According to DD-RSH-CAM, a magnesium atom occupying an aluminum lattice site (Mg_Al) in B1 AlN has a (0/-) CTL above the VBM of 0.05 eV and a (0/-) CTL below the CBM of 6.72 eV. In experiments on AlN (P63mc), the defect level above the valence band is 0.53 eV (for Mg, acceptor).
At the DFT (r2SCAN) level, MgFeGe [P4/nmm] (remark: metallic, and in good metals electrons carry most of the heat) shows a bulk-to-shear modulus ratio of 1.88, a compressional wave velocity of 5.31 km/s, a shear sound velocity of 2.96 km/s, an average elastic wave velocity v_m of 3.30 km/s, a Debye temperature (Θ_D) of 389 K and a κ_L,min of 0.98 W m-1 K-1.
At the DFT (r2SCAN) level, rhombohedral N8Na4NpTa3 [#166] shows a magnetic moment at the Np site of 1.71 μB and a magnetic moment at the Ta site of 0.04 μB.
At the DFT (r2SCAN) level, the (0001) facet of hexagonal PSn3Zr5 [#193] (top layer half a plane of Zr2P, then Zr3Sn3) shows a surface energy σ of 1.64 J m⁻².
According to DFT (r2SCAN), monoclinic CrNaO6Pu [#14] has an E_hull of 12 meV/atom, a cohesive energy (E_coh) of 5.14 eV per atom, a density of 5.33 g/cm³ and an E_form (SOC) of -2.396 eV per atom.
According to PET-MAD-S 1.6 (machine-learned potential), AgScSe2 [I-42d] (on the lattice of AgInSe2) has a lowest ω_opt(Γ) (< 0 if imaginary) of 16.85 cm-1.
According to G0W0+BSE, monoclinic C3H6WN2O6 [#11] has an E_b (lowest direct exciton) of 2.972 eV, an optical gap (lowest bright exciton) of 3.799 eV and a refractive index at λ = 589 nm from the Bethe–Salpeter equation of 1.707.
At the DD-r²SCANH level, tetragonal Al2As3In [#119] (at the lattice parameters of InAl2P3) shows a calculated lowest direct band-gap energy E_dir of 2.326 eV.